Computed values

Crystal & Symmetry & Functional & Result \\
\hline
W₂TaCN₂ & P3m1 & PBE & unit cell volume 63.99 Å³; number of formula units Z 1 \\
AlRhRu & P3m1 & MACE-MPA-0 (machine-learned potential) & unit cell volume (3 atoms) 42.20 Å³; volume per atom 14.07 Å³ \\
MoRu3RhAl3 & Amm2 & BLYP & volume of the unit cell 231.7 Å³; number of atoms in the cell 16 \\
C₁₆H₂₂Br₆F₂As₂Sn & P1̄ & r2SCAN+D3(BJ) & unit cell volume (Z = 1) 666.7 Å³ \\
IrBa & P6₃/mmc & r2SCAN+rVV10 & volume of the conventional unit cell 284.3 Å³; number of formula units Z 4 \\
Zn₂Mg₃O₅ & I4/mmm & LDA & volume of the unit cell (20 atoms) 184.7 Å³ \\
In₂Cu₃Pd₂ & C2/m & PBEsol & cell volume V (14 atoms) 207.6 Å³ \\
Sn₂CuAu & P3̄m1 & PBEsol & unit cell volume (12 atoms) 244.6 Å³ \\
MoTaC₂ & P4/mmm & optB88-vdW & cell volume 43.55 Å³; number of formula units Z 1 \\
Sn₈Mg & I4/mmm & HSE06 & volume of the conventional unit cell 474.8 Å³; number of formula units Z 2 \\
CoScSi & Pnma & r2SCAN & cell volume (Z = 4) 174.1 Å³ \\
NiZnSn & F-43m & r2SCAN & volume of the unit cell (12 atoms) 203.3 Å³ \\
Hg₄Rh & Im3̄m & r2SCAN & cell volume V 245.3 Å³; number of atoms in the cell 10 \\
W₂MoSe₉ & Cmmm & PET-OMAD-S (machine-learned potential) & unit cell volume 754.0 Å³; number of formula units Z 2 \\
VNb₄Ta₃C₂N₆ & Cm & PBEsol & cell volume V 336.8 Å³; number of atoms in the cell 32; volume per atom 10.53 Å³ \\
TiCa₂Se₄ & P1 & r2SCAN & volume of the unit cell 1982 Å³; number of formula units Z 11 \\